Simulation summary

MgBeSi2P4 (I-4, #82), temperature: 600, carriers: electrons, doping: 19 by r2SCAN meta-GGA -> ratio of the best axis's peak power factor with electrons at 600 K by AMSET to the worst axis's at that doping 1.2, peak figure of merit with electrons at 600 K for an assumed lattice 0.63, electrons' deformation potential 3.4 eV, electronic permittivity, as AMSET was given it 8.3, static permittivity, as AMSET was given it 10.2, polar phonon's effective energy 61 meV